Calculated properties

crystal, space group, case, functional, remark, result
ordered In₀.₂₅Ga₀.₇₅Se, -, ultrathin sheet, HSE06, doubtful, ionization energy 6.4 eV
SnN₂Se₂(001), C2/m, "outermost layer Se, subsurface Sn, from the bulk band edges", HSE06, -, surface ionization energy 6.5 eV
Li₂SrAsH(100), Cmcm, 8.4 Å film, LDA, -, surface ionization energy 4.0 eV
AlGeTe₃(0001), P3̄1m, "outermost layer 3 Te, subsurface Ge, from the bulk band edges", HSE06, -, surface ionization energy 5.7 eV
Cs₃In₂Br₉(0001), P6₃/mmc, "outermost layer Cs, subsurface 3 Br, from the bulk band edges", HSE06, -, surface ionization energy 7.0 eV
iridarsenite (IrAs2), P21/c, (100) surface, r2SCAN+rVV10, -, surface ionization energy 5.3 eV
ordered Hg₀.₅Cd₀.₅Te(101̄), Cm, "outermost layer HgCdTe₂, subsurface HgCdTe₂, from the bulk band edges", r2SCAN+rVV10, -, surface ionization energy 5.3 eV
Sc₂CS(112̄0), P6₃/mmc, 3.4 Å film, GGA-PBEsol, -, surface ionization energy 4.1 eV
Gd₃BiO₇(010), P1̄, "outermost layer 3 O, subsurface Gd, from the bulk band edges", r²SCAN, -, surface ionization energy 6.0 eV
Sb₂S₂Te, -, "ultrathin sheet, two layers, turned 180°, S over S", HSE12s, -, ionization energy 6.1 eV
ordered CaAuAs₀.₅Sb₀.₅(112̄0), P3m1, 6.8 Å film, HSE06, -, surface ionization energy 4.8 eV
ordered InAs₀.₈₇₅P₀.₁₂₅(100), F4̄3m, "outermost layer a half layer of In, subsurface As₃P, from the bulk band edges", HSE06, -, surface ionization energy 4.9 eV
ordered GeSe₀.₅Te₀.₅, -, ultrathin sheet, LDA, doubtful, ionization energy 4.4 eV
PbSe, P63mc, "(10-10) surface, ending in Se over 2 Pb, from the bulk band edges", r2SCAN+rVV10, -, surface ionization energy 4.7 eV
Ti6Ga2O, Fm-3m, "(110) surface, ending in 2 Ti over Ti2Ga2O, from the bulk band edges", r²SCAN, -, surface ionization energy 3.7 eV
AgZn₂GaS₄, -, "(100) slab, about 11 Å thick ({110} on the underlying tetragonal axes)", SOGGA, -, ionization energy 6.1 eV
Zn3Se2S, Cc, "(101) surface, ending in Zn3Se2S over Zn3Se2S, from the bulk band edges", r²SCAN, -, surface ionization energy 6.0 eV
double perovskite Sr₂YSbO₆(001), -, "outermost layer 2 O, subsurface YSb, from the bulk band edges", r²SCAN, -, surface ionization energy 5.8 eV
Ba₆SnNb₄O₁₈(101̄7), R3̄m, "outermost layer a half layer of O, subsurface NbO₂, 2 O and Nb, from the bulk band edges", HSE06, -, surface ionization energy 6.4 eV
orthorhombic AgInSe₂(100), -, 11.0 Å film, GGA-PBEsol, -, surface ionization energy 5.6 eV
Gd₂V₂O₇(001), C2, "outermost layer O, subsurface V, from the bulk band edges", HSE06, -, surface ionization energy 7.8 eV
Ti₃GeO₈(101), C222, -, r²SCAN, -, surface ionization energy 7.4 eV
Ag₂HgSnSeS₃(110), Cm, "outermost layer a half layer of Hg, subsurface Se, from the bulk band edges", HSE06, -, surface ionization energy 5.9 eV
huntite-type CeSc₃(BO₃)₄(101̄1), -, "outermost layer O, subsurface O and B, from the bulk band edges", HSE06, -, surface ionization energy 6.4 eV
Cu₂CdGeSe₂S₂(111), Fmm2, "outermost layer a half layer of Cd, subsurface S, from the bulk band edges", r²SCAN, -, surface ionization energy 5.3 eV
La3NiInS7, P63, "(10-10) surface, ending in half a plane of Ni over S, from the bulk band edges", HSE06, -, surface ionization energy 6.3 eV
mixed-valence perovskite CsAuI₃(112), -, "outermost layer I, subsurface I and Cs₂Au₂I₂, from the bulk band edges", r2SCAN+rVV10, -, surface ionization energy 6.0 eV
BaMoO₃(SeO₃), P2₁/c, "(011)-oriented surface, outermost layer O, subsurface a half layer of O and O, from the bulk band edges", r²SCAN, -, surface ionization energy 7.0 eV
chalcopyrite BeGeAs₂(001), -, "outermost layer a half layer of As, subsurface BeGe, from the bulk band edges", r²SCAN, -, surface ionization energy 5.3 eV
GaTaO₄(010), Cmmm, "outermost layer O, subsurface GaTaO₂, from the bulk band edges", r²SCAN, -, surface ionization energy 7.5 eV